DFT results

Q: What does r2SCAN give for Hf4AuAl3 [Pmm2]?
A: The ε′(633 nm) is 2.6 and the imaginary dielectric function ε2(633 nm) is 16.

Task: estimate the r2SCAN result for trigonal La-Pd-Pt-Sn compound La2Pd3PtSn2 [P3m1, #156].
Answer: ε′(633 nm) -0.54 and imaginary dielectric function ε2(633 nm) 8.3